Simulation summary

| Compound | Space group | Method | Remark | Result |
|---|---|---|---|---|
| Hf₅Si₄N | R-3m, #166 | MACE-MPA-0 (machine-learned potential) | - | unit cell volume (hexagonal axes) 517.7 Å³; number of formula units Z 3; volume per atom 17.26 Å³ |
| Ni₆Zn₅Al | P2/m, #10 | DFT-r2SCAN | - | cell volume 139.1 Å³; number of atoms in the cell 12 |
| Ti3Co2Ga3 | P-62m | PET-OMat-S (machine-learned potential) | - | cell volume V 115.9 Å³; number of formula units Z 1; volume per atom 14.49 Å³ |
| V₅Pd | Cmmm, #65 | PET-MAD-S 1.6 (machine-learned potential) | - | unit cell volume (12 atoms) 162.2 Å³ |
| CaTi₄N₆ | C2/m, #12 | DFT-r2SCAN | - | volume of the conventional unit cell (22 atoms) 254.5 Å³ |
| PtRh₂O₄ | P2/c, #13 | DFT-r2SCAN | - | unit-cell volume (14 atoms) 184.0 Å³; volume per atom 13.14 Å³ |
| elemental antimony (Sb) | P6₃/mmc, #194 | SevenNet-l3i5 (machine-learned potential) | - | unit cell volume (2 atoms) 54.84 Å³ |
| CaTiMnP₂ | I-4m2, #119 | PET-OMat-S (machine-learned potential) | doubtful: it relaxed to a cell whose proportions differ from the given one's by over 8% | unit cell volume 175.4 Å³; number of formula units Z 2 |